DFT results

Ta [Im-3m], (111) plane strained biaxially by +0.5% by r2SCAN => density of states within about 0.2 eV of the Fermi level 1.288 states/eV per atom, mean Fermi velocity 6.084 10⁵ m/s, energy relative to the unstrained cell 0.804 meV/atom, mean in-plane stress, positive in tension 1.339 GPa